At the DFT (r2SCAN) level, HfRhPtCu (Pmmm) shows a reflectance (450 nm) of 61 %, a reflectance (550 nm) of 60 %, a reflectance (633 nm) of 58 % and a reflectance (650 nm) of 58 %.

At the DFT (r2SCAN) level, CeCm4N5 (R-3m) shows a reflectance (450 nm) of 28 %, a reflectance (550 nm) of 28 %, a reflectance (633 nm) of 32 % and a reflectance (650 nm) of 32 %.

At the DFT (r2SCAN) level, YTaIr2Al (I-4m2) shows a reflectance (450 nm) of 44 %, a reflectance (550 nm) of 44 %, a reflectance (633 nm) of 46 % and a reflectance (650 nm) of 47 %.

At the DFT (r2SCAN) level, Ca2MgPt2In3 (Cm) shows a reflectance (450 nm) of 52 %, a reflectance (550 nm) of 47 %, a reflectance (633 nm) of 53 % and a reflectance (650 nm) of 56 %.

According to DFT (r2SCAN), Pd2Zn (Pnma) has a reflectance (450 nm) of 57 %, a reflectance (550 nm) of 63 %, a reflectance (633 nm) of 65 % and a reflectance (650 nm) of 65 %.

According to DFT (r2SCAN), Zr2CuGa2 (C2/m) has a reflectance (450 nm) of 43 %, a reflectance (550 nm) of 46 %, a reflectance (633 nm) of 49 % and a reflectance (650 nm) of 50 %.

According to DFT (r2SCAN), Hf2NbB2 (P4/mbm) has a reflectance (450 nm) of 43 %, a reflectance (550 nm) of 47 %, a reflectance (633 nm) of 52 % and a reflectance (650 nm) of 54 %.

At the r²SCAN+rVV10 level, AgHg2InS4 (Cm) shows a reflectance (450 nm) of 25 %, a reflectance (550 nm) of 24 %, a reflectance (633 nm) of 23 % and a reflectance (650 nm) of 23 %.